Computed values

crystal & space group & theory & result \\
\hline
WNi3 & I4/mmm, No. 139 & r²SCAN & cell volume V 92.72 Å³; number of atoms in the cell 8 \\
yttrium sesquioxide & R3, No. 146 & r²SCAN & volume of the unit cell (hexagonal axes, 45 atoms) 805.1 Å³ \\
NbPd2 & I4/mmm & r2SCAN+SOC & unit cell volume 95.42 Å³; number of formula units Z 2 \\
Cd3SnMgSe5 & R3m, No. 160 & PBEsol & unit cell volume (hexagonal axes, Z = 3) 681.8 Å³ \\
TiRu7 & Fm-3m & PBEsol & cell volume 433.7 Å³; number of atoms in the cell 32 \\
CaCo4As3 & P4/mmm, No. 123 & r²SCAN & unit-cell volume (Z = 1) 119.5 Å³; volume per atom 14.94 Å³ \\
AgMoO2(AsO4) & Pna21, No. 33 & r²SCAN & unit-cell volume 493.2 Å³; number of formula units Z 4; volume per atom 13.70 Å³ \\
CsRb2HgF5 & I4/mcm, No. 140 & r²SCAN & volume of the conventional unit cell (Z = 4) 768.2 Å³ \\
NiCu2Al4 & Cmmm, No. 65 & r²SCAN & volume of the conventional unit cell 191.2 Å³; number of atoms in the cell 14 \\
TaWNb2 & Fm-3m, No. 225 & r²SCAN & unit cell volume (16 atoms) 277.6 Å³; volume per atom 17.35 Å³ \\
Rb4Co3F12 & C2/m, No. 12 & r2SCAN+U & cell volume (Z = 2) 559.0 Å³ \\
C & Ia-3 & CHGNet 0.3.0 (machine-learned potential) & unit cell volume 89.33 Å³; number of atoms in the cell 16 \\
Co4PtNi & Pmm2, No. 25 & MACE-MPA-0 (machine-learned potential) & unit cell volume (Z = 1) 71.31 Å³; volume per atom 11.88 Å³ \\
TmIr3B2 & P6/mmm, No. 191 & r²SCAN & cell volume 79.14 Å³; number of atoms in the cell 6 \\
K2Sb2STe2Se & P1, No. 1 & r²SCAN & volume of the conventional unit cell (8 atoms) 294.1 Å³ \\
FeCo5Al4 & P4/mmm, No. 123 & r²SCAN & volume of the unit cell (10 atoms) 113.6 Å³ \\
C6H18F4O2P2Si & P21/c, No. 14 & r2SCAN+rVV10 & unit cell volume (Z = 2) 578.8 Å³; volume per atom 8.770 Å³ \\
Al2PN & P4/mmm, No. 123 & PBEsol & unit-cell volume 49.69 Å³; number of formula units Z 1 \\
Zn3BeTe4 & P63mc, No. 186 & r2SCAN+rVV10 & cell volume (Z = 2) 425.8 Å³ \\
Cu2PtNiAl4 & P4/mmm & HSE06 & unit cell volume (Z = 1) 104.6 Å³ \\
InGa3P2Sb2 & R3m, No. 160 & LDA & conventional cell volume (hexagonal axes) 599.2 Å³; number of formula units Z 3 \\
LuDyFe4 & F-43m, No. 216 & MACE-MPA-0 (machine-learned potential) & unit-cell volume 379.1 Å³; number of atoms in the cell 24 \\
RhZnCu4 & F-43m, No. 216 & MS-B86bl & conventional cell volume 297.4 Å³; number of formula units Z 4; volume per atom 12.39 Å³ \\
Ba5Fe2SbO10 & I4/mmm & PBE+U & volume of the unit cell (Z = 2) 604.4 Å³; volume per atom 16.79 Å³ \\
Sr2PdIn8 & P4/mmm, No. 123 & r²SCAN & volume of the conventional unit cell (Z = 1) 286.6 Å³ \\
La4Al2O & I4/mmm, No. 139 & HSE06 & unit cell volume 403.7 Å³; number of atoms in the cell 14; volume per atom 28.84 Å³ \\
NiPdIn4 & P4/mmm, No. 123 & PBEsol & volume of the conventional unit cell (6 atoms) 121.8 Å³ \\
Ba & Im-3m & PBE & unit cell volume 126.4 Å³; number of atoms in the cell 2 \\
B1 cadmium(II) telluride & - & PBEsol & conventional cell volume 216.8 Å³; number of formula units Z 4 \\
CsGdSe2 & R-3m, No. 166 & PBEsol & conventional cell volume (hexagonal axes) 382.8 Å³; number of atoms in the cell 12; volume per atom 31.90 Å³ \\
YCu2Ge2 & I4/mmm, No. 139 & PBEsol & unit cell volume 163.1 Å³; number of atoms in the cell 10 \\
L12 Sc3In & - & PBE & volume of the unit cell 93.08 Å³; number of formula units Z 1 \\